Calculated properties

crystal & system & functional & remark & result \\
\hline
α-quartz O$_{2}$Si & defect pair of substitutional nitrogen on the oxygen site and substitutional gallium on the silicon site & DFT-r2SCAN & - & association energy ($\mathrm{Ga_{Si}}$[0] + $\mathrm{N_{O}}$[+1] ⇌ ($\mathrm{Ga_{Si}}$-$\mathrm{N_{O}}$)[+1], positive means attraction) 1.72 eV; association energy ($\mathrm{Ga_{Si}}$[0] + $\mathrm{N_{O}}$[0] ⇌ ($\mathrm{Ga_{Si}}$-$\mathrm{N_{O}}$)[0], positive means attraction) 1.41 eV; association energy ($\mathrm{Ga_{Si}}$[−1] + $\mathrm{N_{O}}$[0] ⇌ ($\mathrm{Ga_{Si}}$-$\mathrm{N_{O}}$)[−1], positive means attraction) 0.12 eV; association energy ($\mathrm{Ga_{Si}}$[−1] + $\mathrm{N_{O}}$[−1] ⇌ ($\mathrm{Ga_{Si}}$-$\mathrm{N_{O}}$)[−2], positive means attraction) -1.53 eV \\
baddeleyite (O$_{2}$Zr) & defect pair of substitutional gallium on the zirconium site and substitutional calcium on the zirconium site & DFT-r2SCAN & the host may rearrange around Ca_Zr–Ga_Zr(-1); the host may rearrange around Ca_Zr(0); a level of Ca_Zr–Ga_Zr may be missing & association energy ($\mathrm{Ca_{Zr}}$[0] + $\mathrm{Ga_{Zr}}$[−1] ⇌ ($\mathrm{Ca_{Zr}}$-$\mathrm{Ga_{Zr}}$)[−1], positive means attraction) 1.01 eV \\
GaN & defect pair of a native nitrogen interstitial and substitutional phosphorus on the nitrogen site & DFT-r2SCAN & - & association energy ($\mathrm{P_{N}}$[0] + $\mathrm{N_{i}}$[+1] ⇌ ($\mathrm{P_{N}}$-$\mathrm{N_{i}}$)[+1], positive means attraction) -0.01 eV; association energy ($\mathrm{P_{N}}$[0] + $\mathrm{N_{i}}$[0] ⇌ ($\mathrm{P_{N}}$-$\mathrm{N_{i}}$)[0], positive means attraction) 0.36 eV; association energy ($\mathrm{P_{N}}$[0] + $\mathrm{N_{i}}$[−1] ⇌ ($\mathrm{P_{N}}$-$\mathrm{N_{i}}$)[−1], positive means attraction) 0.11 eV \\
zinc-blende GeSi & defect pair of the fluorine interstitial and the silicon vacancy, atomically ordered alloy & DFT-HSE06 & v_Si–F_i(0) can rearrange into a lower defect; F_i(+1) can rearrange into a lower defect; F_i can rearrange into a lower defect & association energy ($\mathrm{V_{Si}}$[−1] + $\mathrm{F_{i}}$[+1] ⇌ ($\mathrm{V_{Si}}$-$\mathrm{F_{i}}$)[0], positive means attraction) 1.70 eV \\